Simulation summary

With DFT (r2SCAN), we obtain for Ba2Mg2As2O (C2/m, no. 12) a √⟨u_a²⟩ of Ba at 298 K of 0.096 angstrom, a root-mean-square displacement of barium atoms along b at 298 K of 0.113 angstrom, an rms thermal displacement of Ba atoms parallel to c at 298 K of 0.107 angstrom, a √⟨u_a²⟩ of Mg at 298 K of 0.082 angstrom, a root-mean-square displacement of magnesium atoms along b at 298 K of 0.093 angstrom and an rms thermal displacement of Mg atoms parallel to c at 298 K of 0.099 angstrom.
With r²SCAN with HSE06 band edges, we obtain for the Ge vacancy in ordered BeGe0.5Si0.5P2 (I-4, no. 82) (at the chemical potential limit most favorable to the defect) (remark: further charges may be stable) a ΔHf (EF = E_VBM + Eg/2) of 2.79 eV.
Calculations on cubic SrHg(110) on a hexagonal MoC(10-10) substrate with r²SCAN+rVV10 yield a work of interfacial separation of 2.28 J/m², a shortest film–substrate distance of 2.43 angstrom and a Φ(SrHg) − Φ(MoC) of -2.42 eV.
With DFT (r2SCAN), we obtain for intermetallic LaMgCu4Al2 (R-3m, no. 166) a DOS at the Fermi level of 0.67 per eV per atom.
With r²SCAN+rVV10, we obtain for a statistically disordered mixed crystal of LaTe1−xBix (x = 0.5) (Fm-3m, no. 225) a volume of 35.0 Å^3/atom.
With DFT (r2SCAN), we obtain for amorphous Ge7Se73Si20 (remark: a learned potential made the glass) a static relative permittivity εr of 6.575.
With DFT (r2SCAN), we obtain for the (01-1) aluminum orthovanadate surface (P-1, no. 2) a surface energy per unit area of 0.60 J/m².
With r²SCAN with HSE06's shift, we obtain for amorphous Sb22Te40Se38 (remark: a learned potential made the glass) a refractive index (1550 nm) of 4.281.
Calculations on Li2MnSnSe4 (I-4) with DFT (r2SCAN) yield a lattice constant a of 5.954 angstrom, a c lattice constant of 11.51 angstrom, a theoretical density of 4.096 g/cm3, an average nearest-neighbor distance ⟨dNN⟩ of 2.541 angstrom, a minimum first-shell distance around Li of 2.539 angstrom and a longest Li bond length in the first coordination shell of 2.583 angstrom. When Li2MnSnSe4 (orthorhombic) is measured, the density is 4.126 g/cm³ (X-ray density).
Calculations on In2BP3 (I-4m2, no. 119) (-1.2% biaxial strain parallel to (001)) with DFT (PBEsol) yield a perpendicular strain ε⊥ along the (001) normal of 0.996 %.
Calculations on SrNiSO6 (P312, no. 149) with HISS+SOC yield a K0 of 148 GPa.
With r²SCAN with HSE06 band edges, we obtain for In-site Tm in gold indium sulfide AuInS (P2_1/c, no. 14) (at the chemical potential limit most favorable to the defect) (remark: further charges may be stable) an E_f(q = 0, EF = E_VBM) of 2.20 eV.
Calculations on TiWSi2C4 (P3m1) with SG4 yield a formation enthalpy of 0.07 eV/atom.
With DFT (r2SCAN), we obtain for the yttrium bismuth oxide YBiO3 (C2/c, no. 15) (T = 300 K) an ω at 50% κph accumulation of 47 cm-1 and an ω at 90% κph accumulation of 202 cm-1.
Calculations on MgFeF6 (P-1) with r²SCAN+U yield a distance to the convex hull of 23 meV atom⁻¹ and a theoretical density of 3.36 g/cm3.
Calculations on the vanadium molybdenum boride VMo5B4 (P4/m, no. 83) with DFT (r2SCAN) yield a mean Bader atomic volume of vanadium of 9.3 Å3, a mean Bader atomic volume of molybdenum of 13.0 Å3 and a mean Bader atomic volume of boron of 9.1 Å3.
Calculations on intermetallic TiNiRuGa (F-43m, no. 216) with DFT (r2SCAN) yield a volume of 13.3 Å^3/atom.
With r²SCAN with HSE06 band edges, we obtain for Be vacancy in Na2BeSiO4 (P21/c) a (-2/-1) thermodynamic transition level above the valence band edge of 3.37 eV and a (-2/-1) thermodynamic transition level below the conduction band edge of 3.16 eV.
With DFT (r2SCAN), we obtain for intermetallic VFe2Rh3 (Cmmm, no. 65) a total magnetic moment per atom of 1.10 μB/atom.
With DFT (r2SCAN), we obtain for ordered Mg2.5Zn0.5Au2 (P4/mmm, no. 123) a (ρλ)_max (worst transport axis) of 11.1 ×10⁻¹⁶ Ω m².
Calculations on intermetallic SrSc4Pt5 (P4/mmm, no. 123) with DFT (r2SCAN) yield a shear modulus G of 44.4 GPa, a Young's modulus E of 119 GPa, a Poisson's ratio (μ) of 0.34, a theoretical density of 10.9 g/cm3, a bulk modulus B of 120 GPa and a universal elastic anisotropy (AU) of 0.16.
Calculations on TiNbWAl (P4mm) with DFT (r2SCAN) yield a shear modulus G of 73.6 GPa, a Young's modulus E of 193 GPa, a Poisson's ratio (μ) of 0.31, a theoretical density of 8.87 g/cm3, a bulk modulus B of 169 GPa and a universal elastic anisotropy (AU) of 0.06.
With DFT (r2SCAN), we obtain for intermetallic Sr2CuAu3Sn4 (P-4m2, no. 115) a nearest-neighbour bond length d(Au–Sn) of 2.69 angstrom, a nearest-neighbour bond length d(Cu–Sn) of 2.70 angstrom and a nearest-neighbour bond length d(Sr–Sn) of 3.53 angstrom.
With hybrid DFT (HSE06), we obtain for BaPdIn (P-6m2) (remark: without LO-TO splitting) a highest phonon wavenumber at q = 0 (without LO–TO splitting) of 144 cm-1.
Calculations on Ti4GeC2P (P-6m2) (-0.5% uniaxial strain along [11-20]) with PET-MAD-S 1.6 (machine-learned potential) yield a volume of 12.9 Å^3/atom.
Calculations on Ag2ScCl5 (Cmcm) with r²SCAN+rVV10 yield a formation enthalpy of -1.51 eV/atom.
With DFT (r2SCAN), we obtain for Sc6GeSb2Se3 (C2/m, no. 12) an elastic constant C46 of -9.2 GPa.
With DFT (r2SCAN), we obtain for intermetallic Cs2In3 (I4/mmm, no. 139) a K0 of 17 GPa.
With DFT (r2SCAN), we obtain for EuMo2Ge2N (P4/mmm) an absorptive part ε2 of the interband dielectric function averaged from 800 to 2500 nm of 27.
With r²SCAN+U+rVV10, we obtain for manganese(I) fluoride (P-4m2, no. 115) a formation enthalpy of -1.50 eV/atom.
With r²SCAN+U, we obtain for weberite-type Ag2NiCrF7 (Imma, no. 74) a single-axis rms displacement u_rms (Ag, 298 K) of 0.140 angstrom, a single-axis rms displacement u_rms (Ni, 298 K) of 0.089 angstrom, a single-axis rms displacement u_rms (Cr, 298 K) of 0.077 angstrom and a single-axis rms displacement u_rms (F, 298 K) of 0.128 angstrom.
With r²SCAN+rVV10, we obtain for the thallium titanium chloride Tl2TiCl6 (Fm-3m, no. 225) a mean Bader atomic volume of thallium of 29.0 Å3, a mean Bader atomic volume of titanium of 8.1 Å3 and a mean Bader atomic volume of chlorine of 27.1 Å3.